DFT results

r2SCAN+U+rVV10 predicts that Br9Ge2MnRb3 (space group P-3m1) has a heat of formation of -1.29 eV/atom.
HSE06 gives Ge2HgO5 (space group Pbam) a mean atomic volume of 11.0 Å3/atom.
r2SCAN+rVV10 predicts that Pmc21 AlGaN2(100) [wurtzite (11-20)] on F-43m ZnSe(110) has an interfacial work of separation of 0.84 J/m^2, a shortest interatomic distance across the interface of 2.01 Å and an interface dipole potential of -0.19 eV.
HSE06 predicts that HfN4TiZn2 (space group Pc) (temperature: 300) has a HSE06 lattice thermal conductivity κ_lat in the c direction at 300 K from the phonon Boltzmann equation of 19.42 W/mK.